{"compound": "AgCdAlTe3", "space_group": "Cm", "method": "r2SCAN+rVV10", "crystallographic density D_x [g/cc]": 5.50, "energy relative to competing phases [meV/atom]": 20, "cohesive energy E_c [eV per atom]": 3.04}
{"compound": "Sr3Pd3Ga2Sn", "space_group": "Ima2, orthorhombic", "method": "HSE", "calculated E_gap [eV]": 0.00}
{"compound": "ilmenite-type CaSnO3", "system": "applied [1-100]–[11-20] shear of +2.25%", "method": "M08-SO", "strong optical absorption onset E_onset at 10 μm⁻¹ [eV]": 7.831, "reflectance (589 nm) [%]": 6.752, "refractive index at 589 nm": 1.702, "extinction coefficient κ (λ = 589 nm)": 0.000, "refractive index at 193 nm": 1.875, "extinction coefficient κ (λ = 193 nm)": 0.000}
{"compound": "KGaSb4", "space_group": "Pnma", "system": "temperature: 300", "method": "Boltzmann equation in r2SCAN+rVV10", "mean κ_lat at T = 300 K obtained by solving the phonon Boltzmann equation with r2SCAN force constants [W/mK]": 1.63, "worst-direction phonon thermal conductivity k_ph at 300 K (Boltzmann transport, r2SCAN) [W/mK]": 0.69, "ratio of maximum to minimum directional lattice thermal conductivity at 300 K from the Boltzmann transport equation with the r2SCAN functional": 5.04, "⟨Γ/ω⟩ (phonon BTE, r2SCAN, 300 K) [%]": 1.49, "wave-like tunneling fraction of the lattice thermal conductivity at 300 K from the Boltzmann transport equation with r2SCAN [%]": 4.75}
{"compound": "1T-HfS2", "space_group": "P-3m1, trigonal", "system": "P-on-S substitution, defect formation energy minimized over growth conditions", "method": "r2SCAN+rVV10 with HSE06 band edges", "defect formation energy E^f for a mid-gap Fermi level [eV]": 1.65}
{"compound": "CuAuIn2Te4", "space_group": "I-4", "method": "r2SCAN+rVV10", "elastic stiffness C11 [GPa]": 67.0, "elastic stiffness C12 [GPa]": 44.7, "elastic stiffness C13 [GPa]": 44.5, "elastic stiffness C33 [GPa]": 66.2, "elastic stiffness C44 [GPa]": 24.9, "elastic stiffness C66 [GPa]": 25.6}
{"compound": "ZnAl2Te4", "space_group": "I-4", "system": "(100) surface, ending in 2 Te over ZnAl2, from the bulk band edges", "method": "r2SCAN+rVV10", "surface electron affinity χ [eV]": 4.06}
{"compound": "NaSm3GeS7", "space_group": "P63, hexagonal", "method": "r²SCAN", "largest linear electro-optic coefficient [pm/V]": 1.45, "largest product of the cubed refractive index and the Pockels coefficient [pm/V]": 24.0, "largest n³r divided by the dielectric constant along the field [pm/V]": 1.26}
{"compound": "CaIn2S4", "space_group": "Imma, orthorhombic", "method": "r²SCAN", "per-atom electron population of the occupied In(5s) states": 0.9, "DOS-weighted average of E − E_VBM over occupied In 5s states [eV]": -5.93, "per-atom electron population of the occupied In(5p) states": 1.5, "per-atom electron population of the occupied S(3p) states": 4.9, "DOS-weighted average of E − E_VBM over occupied S 3p states [eV]": -1.76}
{"compound": "Rb3SbSe3", "space_group": "P213, cubic", "method": "r2SCAN+rVV10", "ΔE_hull [meV/atom]": 0.0, "cohesive energy E_c [eV per atom]": 3.04, "crystallographic density D_x [g/cc]": 3.97, "formation energy per atom including spin-orbit coupling [eV per atom]": -1.126}
{"compound": "Nb2Pt9Cu", "space_group": "P4/mmm, tetragonal", "method": "r²SCAN", "atomic volume [A^3/atom]": 15.3}
{"compound": "FeTa2Se4", "space_group": "C2/m", "method": "r²SCAN", "⟨V_Bader⟩(Fe) [Å^3]": 11.9, "⟨V_Bader⟩(Ta) [Å^3]": 14.3, "⟨V_Bader⟩(Se) [Å^3]": 24.2}
{"compound": "InB3N4", "space_group": "P3m1", "method": "GGA-PBEsol", "lowest zone-centre optic mode frequency (negative when imaginary) [cm^-1]": 112.7}
{"compound": "Mg2ZnMoO6", "space_group": "R3", "system": "holes", "method": "HSE06 + spin-orbit coupling", "thermopower S with 1e+18 carriers/cm³ at 300 K [uV/K]": 673, "thermopower S with 1e+19 carriers/cm³ at 300 K [uV/K]": 475, "thermopower S with 1e+20 carriers/cm³ at 300 K [uV/K]": 284, "thermopower S with 1e+21 carriers/cm³ at 300 K [uV/K]": 119}
{"compound": "HfZr3Ti3In", "space_group": "P-6m2, hexagonal", "system": "(1,1) superlattice", "method": "mBEEF", "electronic DOS in a window of about ±0.4 eV centered on the Fermi energy [states/eV per atom]": 1.087}
{"compound": "FeCo9Pd2", "space_group": "P3m1", "system": "on the lattice of FeCo9Ni2", "method": "HSE", "remark": "doubtful: the cell isn't fully relaxed", "magnetic moment [Bohr magnetons per atom]": 1.77}
{"compound": "KCuPdS5", "space_group": "P21/m", "method": "r²SCAN", "per-atom electron population of the occupied K(3p) states": 6.0, "DOS-weighted average of E − E_VBM over occupied K 3p states [eV]": -13.60, "per-atom electron population of the occupied Cu(3d) states": 9.7, "DOS-weighted average of E − E_VBM over occupied Cu 3d states [eV]": -2.23, "per-atom electron population of the occupied Pd(4d) states": 9.1, "DOS-weighted average of E − E_VBM over occupied Pd 4d states [eV]": -2.73}
{"compound": "ScBiSbInO6", "space_group": "R3, rhombohedral", "system": "under an applied pressure of 4 GPa", "method": "GGA-PBEsol", "lowest zone-centre optic mode frequency (negative when imaginary) [cm^-1]": 92.47, "direction-averaged optical dielectric constant": 6.015, "static refractive index n(0) averaged over directions": 2.453, "birefringence (n_e − n_o)": -0.123}
{"compound": "Fe5Co6Rh", "space_group": "Cmmm, orthorhombic", "method": "r²SCAN", "mean Bader charge on iron atoms [e]": 0.30, "mean Bader charge on cobalt atoms [e]": -0.14, "mean Bader charge on rhodium atoms [e]": -0.65}
{"compound": "RbK2AgO2", "space_group": "Pnnm, orthorhombic", "method": "r²SCAN", "energy spacing of the two uppermost valence bands [eV]": 0.00}
{"compound": "MgCu2-type ThRu2", "method": "HSE", "calculated E_gap [eV]": 0.00, "observed": "band gap = 0 eV (a metal, no gap)"}
{"compound": "BaCuAs2", "space_group": "Fmm2, orthorhombic", "method": "r²SCAN", "per-atom electron population of the occupied Ba(5p) states": 6.0, "Ba 5p-band center vs. E_F (occupied states) [eV]": -13.38, "per-atom electron population of the occupied Cu(3d) states": 9.7, "Cu 3d-band center vs. E_F (occupied states) [eV]": -3.03, "per-atom electron population of the occupied As(4s) states": 1.8, "As 4s-band center vs. E_F (occupied states) [eV]": -10.53}
{"compound": "Pd12AlBi3", "space_group": "P4/mmm, tetragonal", "method": "r²SCAN", "bare plasma frequency ω_pl [eV]": 3.10, "rms band velocity at the Fermi level [×10⁵ m/s]": 3.50, "ρ_0 × λ [×10⁻¹⁶ Ω m²]": 20.3, "smallest principal plasma frequency [eV]": 2.37, "ω_p,max [eV]": 3.41, "ρλ product along the best axis [×10⁻¹⁶ Ω m²]": 17.0}
{"compound": "CsTlTeSe3", "space_group": "Cmcm, orthorhombic", "method": "r2SCAN+rVV10", "DOS-weighted average of E − E_VBM over occupied Te 5s states [eV]": -12.47, "per-atom electron population of the occupied Te(5p) states": 3.4, "per-atom electron population of the occupied Se(4p) states": 4.6, "DOS-weighted average of E − E_VBM over occupied Se 4p states [eV]": -2.19}